Computed values

With r²SCAN, we obtain for La2Mg4PdAg (Amm2, No. 38) a shear modulus of 24.7 GPa, a Young's modulus of 64.0 GPa, a Poisson ratio of 0.29, a density of 4.98 g/cm³, a hydrostatic bulk modulus of 51.4 GPa and a universal anisotropy index of 1.1.
Calculations on La3Mg (P4/mmm) with r²SCAN yield a cohesive energy of 3.42 eV/atom and a density of 5.34 g/cm³.